{"formula": "orthorhombic Ga5Cu6Sc3", "sg": "Immm", "xc": "r²SCAN", "free-carrier plasma frequency [eV]": 4.22, "root-mean-square Fermi velocity [×10⁵ m/s]": 4.69, "interconnect figure of merit ρλ [×10⁻¹⁶ Ω m²]": 14.0, "minimum plasma energy ħω_p [eV]": 3.23, "maximum plasma frequency [eV]": 4.67, "resistivity–mean free path product along the best axis [×10⁻¹⁶ Ω m²]": 11.5}
{"formula": "monoclinic Al6NaRb2F21", "sg": "C2", "xc": "r²SCAN", "average Rb Bader charge [e]": 0.94, "average Na Bader charge [e]": 0.91, "average Al Bader charge [e]": 2.65, "average F Bader charge [e]": -0.89}
{"formula": "monoclinic V4CeCa3O12", "sg": "Pm", "xc": "r2SCAN+U", "formation enthalpy [eV per atom]": -3.03}
{"formula": "ZrCoRhAl", "sg": "F-43m", "xc": "r²SCAN", "real part of the dielectric function at 633 nm": 13, "imaginary part of the dielectric function at 633 nm": 16}
{"formula": "CdTe(110) covered by Zr", "xc": "r2SCAN with HSE06 band edges", "remark": "this method failed a lab check: a barrier's change between two contacts on one III–V crystal; this method failed a lab check: a barrier's change between two nitrides or other such compounds on Si or Ge", "Φ_Bn [eV]": -0.04, "Φ_Bp [eV]": 1.28}
{"formula": "L12 Co3V", "xc": "r²SCAN", "imaginary part of the dielectric constant due to interband transitions at 0.5 eV": 51, "imaginary part of the dielectric constant due to interband transitions at 0.75 eV": 57, "imaginary part of the dielectric constant due to interband transitions at 1 eV": 45, "imaginary part of the dielectric constant due to interband transitions at 1.25 eV": 52, "imaginary part of the dielectric constant due to interband transitions at 1.5 eV": 50, "imaginary part of the dielectric constant due to interband transitions at 2 eV": 47}
{"formula": "tetragonal Ga3ZnBa", "sg": "I-4m2", "xc": "LDA", "formation enthalpy [eV per atom]": -0.46}
{"formula": "cubic InAgLaMg", "sg": "F-43m", "case": "(110) surface, t_film = 5.1 Å", "xc": "HSE", "calculated band-gap energy [eV]": 0.00}
{"formula": "Mg3Au2In", "sg": "P4/mmm", "xc": "r²SCAN", "single-crystal elastic constant C11 [GPa]": 88.7, "single-crystal elastic constant C12 [GPa]": 58.1, "single-crystal elastic constant C13 [GPa]": 60.8, "single-crystal elastic constant C33 [GPa]": 68.2, "single-crystal elastic constant C44 [GPa]": 28.5, "single-crystal elastic constant C66 [GPa]": 44.2}
{"formula": "Y8Sb3Te4S", "sg": "R-3m", "xc": "r2SCAN+rVV10", "free-carrier plasma frequency [eV]": 3.01, "root-mean-square Fermi velocity [×10⁵ m/s]": 5.02, "interconnect figure of merit ρλ [×10⁻¹⁶ Ω m²]": 29.1, "minimum plasma energy ħω_p [eV]": 2.84, "maximum plasma frequency [eV]": 3.09, "resistivity–mean free path product along the best axis [×10⁻¹⁶ Ω m²]": 27.6}
{"formula": "red ZnP2", "case": "Se_P, on the 8b lattice site at 0.01, 0.02, 0.37", "xc": "r2SCAN with HSE06 band edges", "unpaired electron number in the q = +1 state": 0.00, "unpaired electron number in the q = 0 state": 1, "unpaired electron number in the q = -1 state": 0.00}
{"formula": "ZnAlPSe", "sg": "R3m", "case": "Al vacancy", "xc": "HSE", "(3+/2+) level relative to the valence band maximum [eV]": 0.58, "(3+/2+) level's depth below the conduction band minimum [eV]": 2.34, "(2+/+) level relative to the valence band maximum [eV]": 0.85, "(2+/+) level's depth below the conduction band minimum [eV]": 2.06, "(+/-) level relative to the valence band maximum [eV]": 1.12, "(+/-) level's depth below the conduction band minimum [eV]": 1.79}
{"formula": "La2MgPt4Zn3", "sg": "P-4m2", "xc": "r²SCAN", "imaginary part of the dielectric constant due to interband transitions at 0.5 eV": 70, "imaginary part of the dielectric constant due to interband transitions at 0.75 eV": 65, "imaginary part of the dielectric constant due to interband transitions at 1 eV": 35, "imaginary part of the dielectric constant due to interband transitions at 1.25 eV": 26, "imaginary part of the dielectric constant due to interband transitions at 1.5 eV": 20, "imaginary part of the dielectric constant due to interband transitions at 2 eV": 14}
{"formula": "triclinic C11H10Cl2CuIN2S2", "sg": "P-1", "xc": "r2SCAN+rVV10", "single-crystal elastic constant C44 [GPa]": 4.4, "single-crystal elastic constant C55 [GPa]": 5.0, "single-crystal elastic constant C66 [GPa]": 6.8, "single-crystal elastic constant C14 [GPa]": -0.9, "single-crystal elastic constant C15 [GPa]": -1.3, "single-crystal elastic constant C16 [GPa]": 2.3}
{"formula": "hexagonal AlCr4N3", "sg": "P63/mmc", "xc": "BLYP", "remark": "doubtful: it includes the strain energy of another functional's geometry", "formation enthalpy [eV per atom]": -0.48}
{"formula": "rhombohedral WSr3O6", "sg": "R-3", "xc": "r²SCAN", "calculated density [g cm⁻³]": 5.64, "energy relative to the most stable decomposition products [meV atom⁻¹]": 22, "cohesive energy per atom [eV per atom]": 6.00}